DFT results

BaSrMnS3 [Pnma] by r²SCAN+rVV10 → gap slope with pressure -50.3 meV/GPa, calculated gap slope with log volume 2.58 eV, calculated least direct gap slope with log volume 2.58 eV, log moment slope with log volume 0.12, hydrostatic bulk modulus 51.3 GPa